- Tl3Ho2ScS6 in C2/m: r2SCAN+rVV10 (remark: 4f levels left out) energy above the hull (EAH) 6 meV/atom, calculated density 6.66 g/cm³, formation energy per atom including spin-orbit coupling -1.656 eV atom⁻¹
- V$_{2}$MoSi$_{2}$ in P4/mbm: DFT-PBEsol (remark: doubtful: the average over energy may be far from the value at the Fermi level itself, and can even change the other way) average DOS within approximately ±0.2 eV of the Fermi level 0.868 states/eV per atom
- CdBeTe$_{2}$ in I-42d, T = 600 K: r2SCAN+rVV10 lattice thermal conductivity (k$_{L}$) 2.8 W/m·K, isotopically pure lattice thermal conductivity 2.9 W/m·K, lattice thermal conductivity of a polycrystal with 100 nm grains 1.6 W/m·K, phononic thermal diffusivity 2.0 mm²/s, volumetric heat capacity at constant volume 1.45 MJ/(m³ K), C$_{v}$-weighted anharmonic phonon linewidth as % of frequency 2.2
- CdI2-type SiS$_{2}$ in P-3m1: r2SCAN and r2SCAN+rVV10 highest infrared-active longitudinal optical mode frequency 592 1/cm
- Li$_{3}$BiBr$_{6}$ in C2: r2SCAN shifted to the HSE06 gap+SOC zero-frequency electronic refractive index 2.12, ε$_{∞}$ 4.48, n at 589 nm 2.25, optical anisotropy Δn in the long-wavelength limit 0.053, optical birefringence at 589 nm 0.064, Abbe value 9.2
- Ag$_{2}$SnSe$_{3}$ in Cmc2$_{1}$: r2SCAN+rVV10 bulk modulus B$_{0}$ 49 GPa
- Zr$_{2}$N$_{2}$S in P-3m1, -1.6% axial strain in the [0001] direction: MACE-MPA-0+D3(BJ) (machine-learned potential) energy difference ΔE with respect to the unstrained lattice 2.801 meV/atom, stress along the uniaxial loading direction (positive for tension) -3.833 GPa
- Cu3Pd2PtO6 in Pmna: DFT (r2SCAN) calculated density 8.26 g/cm³, energy above the lowest-energy combination of other phases -1 meV/atom, cohesive energy per atom 4.25 eV atom⁻¹